DFT results

Task: estimate the PBEsol result for Au (space group Fm-3m).
Answer: average formation energy E_f for a vacancy set 0.63 eV

Task: estimate the r²SCAN result for intermetallic CaHoCd4 (space group Immm, No. 71).
Answer: average formation energy E_f for a vacancy set 1.43 eV